- amorphous Zn75In17Sn8 oxide: r2SCAN+rVV10 (remark: a learned potential made the glass) average Born dynamical charge of indium 3.15 e, average Born dynamical charge of oxygen -2.09 e, average Born dynamical charge of tin 3.85 e, average Born dynamical charge of zinc 2.12 e
- Ba2CaPd3O6 (Fmmm), interstitial H: r2SCAN with HSE06 band edges (remark: further charges may be stable) number of unpaired electrons (q = +1) 0.00, number of unpaired electrons (q = 0) 1